First-principles data

formula; space group; system; method; remark; result
LaIn2Bi3; Cmmm; -; r2SCAN+rVV10; -; "ε2^inter(3 eV) 15; ε2^inter(5 eV) 4.7"
Fm-3m ScB12(110) on R-3 ZnPtF6(01-12); -; -; r2SCAN+rVV10; -; "minimum atom–atom distance between film and substrate 1.31 Å; interface dipole potential step ΔV -2.36 eV"
Cs3NaMnCl6; R-3c; -; r2SCAN+U+rVV10; -; net magnetic moment μ 0.00 μ_B/atom
SrPdAu4; F-43m; -; LDA; doubtful: it includes the strain energy of another functional's geometry; enthalpy of formation -0.37 eV/atom
Cu3Ge(100) deposited on PbSe(111); -; -; r2SCAN+rVV10; -; "minimum atom–atom distance between film and substrate 2.73 Å; interface dipole potential step ΔV 0.75 eV"
Zn2Sn2As3P; C2; absolute temperature 600 K; r2SCAN+rVV10; -; "frequency at which the normalised accumulated lattice thermal conductivity for 100 nm crystallites reaches 50% 53 1/cm; frequency at which the normalised accumulated lattice thermal conductivity for 100 nm crystallites reaches 90% 115 1/cm"
KCdCl3; Pnma; at 300 K; r2SCAN+rVV10; -; "phonon thermal conductivity along the a axis 0.73 W m-1 K-1; lattice contribution to the b-axis thermal conductivity 1.4 W m-1 K-1; κph ∥ c 0.61 W m-1 K-1"
Na2YVF8; Cmmm; -; r2SCAN+U; -; net magnetic moment μ 0.17 μ_B/atom
ZnC; P63/mmc; -; r2SCAN+rVV10; -; "minimum C–C interatomic distance 1.43 Å; minimum Zn–Zn interatomic distance 2.47 Å"
HfTiMoPd; F-43m; -; PBEsol; -; "min. optical phonon freq. at Γ (imag. as negative) 162.3 1/cm; λe-ph 0.111; average distance an electron travels between collisions at room temperature 16.68 nm"
Ba2BiPaS6; C2/m; -; r2SCAN; -; r2SCAN band gap without spin-orbit coupling 2.04 eV
HoMoB4; Pbam; point defect H_i, under the most favorable growth conditions for the defect; r2SCAN with HSE06 band edges; -; "charge-state +1 formation energy (EF at the VB maximum) 1.30 eV; charge-state 0 formation energy (EF at the VB maximum) 1.80 eV"
SrSnO2; Pmmn; -; G₀W₀@r2SCAN (with r2SCAN's spin-orbit coupling added); -; "calculated spin-orbit-corrected G0W0 minimum direct gap 2.46 eV; calculated ΔEg (direct minus fundamental, SOC-corrected G0W0) 0.07 eV"
La2Fe3MoC4; C222; -; LDA; -; electronic density of states near the Fermi level (within about 0.4 eV) 0.782 states/eV per atom
ScSeCl; Pmmn; -; HSE06; -; calculated energy gap 2.26 eV
BaSrPb; F-43m; -; LC-ωPBE; -; calculated min. direct gap 4.522 eV